RbKCaSnO4 (P2/m) by r²SCAN+rVV10+SOC => volume of the conventional unit cell (Z = 1) 121.1 Å³
MnSeS (Pmn21) by r2SCAN meta-GGA => volume of the conventional unit cell (6 atoms) 123.2 Å³
AlGe (P4/mmm) by r2SCAN meta-GGA => volume of the conventional unit cell (Z = 1) 38.32 Å³, volume per atom 19.16 Å³
copper(II) sulfide (CuS) (P63mc) by DFT (PBE) => volume of the conventional unit cell 71.56 Å³, number of atoms in the cell 4
niobium pentoxide (Nb2O5) (I4/mmm) by DFT (PBE) => volume of the conventional unit cell (14 atoms) 269.5 Å³, volume per atom 19.25 Å³
NaTlCO3 (C2/m) by r²SCAN+rVV10 => volume of the conventional unit cell 328.3 Å³, number of formula units Z 4
calcium metatantalate (CaTa2O6) (P4/mmm) by r2SCAN meta-GGA => volume of the conventional unit cell 120.7 Å³, number of atoms in the cell 9
BaSrZnGa (R3m) by PET-OMat-S (machine-learned potential) => volume of the conventional unit cell (hexagonal axes) 446.2 Å³, number of formula units Z 3